Simulation summary

formula; space group; theory; remark; maximum zone-center phonon frequency (no LO-TO splitting) [cm-1]
cubic AgCuCr4Se8; F-43m, no. 216; r2SCAN; without LO-TO splitting; 270
orthorhombic TaCoIrAl5; Pmm2, no. 25; PBEsol; without LO-TO splitting; 403